Simulation summary

compound  space group  case  theory  remark  result
hexagonal FeZr3Sc3Sb2  P-62m  -  r2SCAN + spin-orbit coupling  -  magnetocrystalline anisotropy K -0.30 MJ/m³; magnetic anisotropy energy (MAE) -0.37 meV per magnetic atom; spin magnetization 0.18 T
monoclinic VOF  P2/m  -  r2SCAN+U  -  CBM effective mass 2.60 m₀
hexagonal V3S4  P63/m  -  r2SCAN  -  dip position in the reflection spectrum 600 nm; reflectivity at the dip 29 %
orthorhombic Ga6Fe6Sc  Immm  -  r2SCAN  -  Sc-projected ⟨ω_ph⟩ 186 1/cm; Fe-projected ⟨ω_ph⟩ 229 1/cm; Ga-projected ⟨ω_ph⟩ 158 1/cm
monoclinic Al2Ag2Te3S  C2  substitutional fluorine on the tellurium site (F_Te), 2a site (0, 0.7, 0), most favorable growth conditions for the defect  r2SCAN+rVV10 with HSE06 band edges  -  formation energy ΔE_f with the Fermi level at the center of the bandgap 2.17 eV
orthorhombic Al2CaO4  C2221  -  G0W0@r2SCAN  -  computed difference between the direct and fundamental G0W0 band gaps without excitonic effects 0.02 eV
monoclinic OsSc2LiO6  P21/c  -  PBEsol  -  density ρ 6.110 g cm⁻³; ⟨d_NN⟩ 1.983 Å; a 5.016 Å; b-axis length 5.318 Å; c-axis lattice parameter 9.086 Å; conventional unit cell angle β 120.8 °
Ba3HfTi2O9  P-3m1  -  r2SCAN shifted to the HSE06 gap  -  refractive index n (λ → ∞) 2.19; optical permittivity ε_opt 4.82; real refractive index (589 nm) 2.27; Δn (long-wavelength limit) 0.002; birefringence value (Δn) at λ = 589 nm 0.002; Abbe no. 22
tetragonal CoTa8  I4/mmm  -  r2SCAN  -  width of the hyperbolic region 0.00 eV; ⟨ε_2^inter⟩ (800–2500 nm) 50
HfZr3C4  Pm-3m  -  PET-OMAD-S (machine-learned potential)  -  G_VRH 143.1 GPa; aggregate Young's modulus Y (VRH) 354.5 GPa; highest phonon frequency at q = 0 for the cell used in the calculation 544.6 1/cm; formation energy referenced to the Fm-3m phases of ZrC and HfC 3.132 meV/atom; Voigt-Reuss-Hill Poisson ratio ν_VRH 0.238; isotropic aggregate V_P 7.113 km/s
YNi4Si  Cmmm  -  r2SCAN  -  ε′(633 nm) -7.4; dielectric loss factor ε″ at 633 nm wavelength 17
monoclinic Ga4Ru2Zr3  C2/m  -  r2SCAN  -  single-crystal elastic constant C46 11.0 GPa
thortveitite-type Mn2P2O7  C2/m  -  PBE+D3  D3 may have made this false  computed band-gap energy 2.50 eV
NaBa2TcH6  Fm-3m  -  r2SCAN shifted to the HSE06 gap  -  refractive index n (λ → ∞) 2.25; optical permittivity ε_opt 5.07; real refractive index (589 nm) 2.40; direct absorption edge (α = 1 μm⁻¹) 2.60 eV; computed onset energy in excess of the band gap E_g 0.46 eV; direct absorption edge (α = 10 μm⁻¹) 2.96 eV
triclinic Mo2CuBiO8  P1  conduction electrons  HSE06 + spin-orbit coupling  -  maximum PF/τ at room temperature 22 ×10¹⁰ W/(m K² s); maximum PF/τ at 600 K 38 ×10¹⁰ W/(m K² s); maximum PF/τ at 900 K 40 ×10¹⁰ W/(m K² s)
BaCaAu2In2  P-3m1  -  r2SCAN  -  dip position in the reflection spectrum 650 nm; reflectivity at the dip 56 %